crystal  symmetry  functional  result
BiSbTe  Pnma, No. 62  r2SCAN+rVV10  cell volume 397.1 Å³; number of atoms in the cell 12
Au3AgIn3Sb2  I-4m2  PET-OMAD-S (machine-learned potential)  cell volume (Z = 2) 421.5 Å³
S4SnThTl2  P2/m, No. 10  r²SCAN  unit cell volume 225.8 Å³; number of formula units Z 1
MgN6Si3Zn2  Cm, No. 8  PBE+D3(BJ)  unit-cell volume (24 atoms) 253.5 Å³
GeSi4Sn  P3m1, No. 156  PET-MAD-S 1.6 (machine-learned potential)  cell volume V (12 atoms) 273.9 Å³; volume per atom 22.83 Å³
C2NbTi2  R-3m, No. 166  r²SCAN  unit cell volume (hexagonal axes) 186.8 Å³; number of formula units Z 3
O2Y  P42/mnm, No. 136  MACE-MPA-0 (machine-learned potential)  unit cell volume 99.06 Å³; number of atoms in the cell 6
PbO2  I41/amd  SevenNet-l3i5 (machine-learned potential)  cell volume V (Z = 4) 201.5 Å³
Be2CdS2Se  Cmc21  SCAN0  unit-cell volume (24 atoms) 432.2 Å³
F6LiMn2Na  R3, No. 146  r2SCAN+U  cell volume (hexagonal axes, 30 atoms) 362.1 Å³; volume per atom 12.07 Å³
CeNi2Al3  P6/mmm  revPBE  unit-cell volume (Z = 1) 99.78 Å³
Al4CoFe3  I4/mmm, No. 139  r²SCAN  cell volume 195.2 Å³; number of atoms in the cell 16